formula & symmetry & system & theory & result \\
\hline
Sc8Sb2TeSeI8 & P2/m, monoclinic & - & r2SCAN & second-largest principal plasma energy ħω_p as a fraction of the largest 0.87; flat-surface solar absorptance 70 %; visible light transmittance of a film 200 nm thick 4 %; Q_LSP (−ε′/ε″) at 555 nm 0.00; reflectivity at 555 nm 13 %; reflectance difference between polarizations at 555 nm 10 points \\
BaAg2SnSeS3 & P1, triclinic & - & r2SCAN and r2SCAN+rVV10 & highest polar longitudinal optical phonon frequency 367 cm^-1 \\
cubic LiAlSi(110) deposited on cubic GaAs(100), lattice match 2 & - & - & r2SCAN+rVV10 with HSE06 band edges & VBO (film relative to the substrate) 0.482 eV \\
ordered Ba0.5Ca0.5SeO4 & R-3, rhombohedral & - & r2SCAN & Ba 5p orbital occupancy per atom 6.0; normalized first moment of the occupied Ba 5p projected density of states about the VBM -10.04 eV; Se 4p orbital occupancy per atom 1.4; normalized first moment of the occupied Se 4p projected density of states about the VBM -4.92 eV; O 2p orbital occupancy per atom 5.0; normalized first moment of the occupied O 2p projected density of states about the VBM -1.83 eV \\
V2OF5 & P1 & - & HSE06 & computed smallest direct gap 2.89 eV \\
VMo2O6 & P4_2/mnm, tetragonal & - & r2SCAN+U & enthalpy of formation -2.18 eV/atom \\
Y2GaSi & P2_1/m, monoclinic & - & r2SCAN & nearest-neighbour bond length d(Ga–Si) 2.53 Å; nearest-neighbour bond length d(Y–Si) 3.00 Å \\
SrPd2In2 & C2/m, monoclinic & - & r2SCAN & enthalpy of formation -0.65 eV/atom \\
C14 MgCo2 & P6_3/mmc, hexagonal & - & r2SCAN & enthalpy of formation 0.02 eV/atom \\
LaMgGa3O7 & Cmm2, orthorhombic & - & an estimate of Ce³⁺'s light (r2SCAN+U ΔSCF and a learned potential's force constants, scaled to measurement) & estimated Ce³⁺ 5d→4f emission energy 2.83 eV \\
PtPd4Bi & C2/m, monoclinic & (010) face, 8.5 Å film & r2SCAN+SOC & mean density of states in a window of roughly ±0.2 eV centred on E_F 0.762 states/eV per atom \\
P63mc GaN(10-10) on I41/amd GdVO4(110) & - & - & r2SCAN+rVV10 & interface separation energy 1.02 J/m^2; smallest cross-interface atomic separation 1.87 Å; interface dipole -0.78 eV \\
Bi4Cu4S9 & Pnma & - & r2SCAN & smallest sulfur–sulfur separation d_min 2.14 Å; nearest-neighbour bond length d(Cu–S) 2.22 Å; nearest-neighbour bond length d(Bi–S) 2.58 Å \\
C10H12As2O4 & P-1, triclinic & - & rVV10 & volume 10.7 A^3/atom \\
LaMg2Al9 & R-3m, rhombohedral & - & r2SCAN & modulus of the magnesium nuclear quadrupole coupling e²Qq/h 1.09 MHz; highest Mg NQR frequency 0.326 MHz \\
junction between Ba0.5Pb0.5TiO3 and Sr0.5Ca0.5Zr0.25Sn0.75O3, (001) orientation, at the in-plane lattice constant of Ba0.5Pb0.5TiO3 & - & - & a dielectric-dependent hybrid + spin-orbit coupling & VBO (first layer relative to the second layer) 1.605 eV; computed band gap of the first layer 2.553 eV; computed band gap of the second layer 5.686 eV \\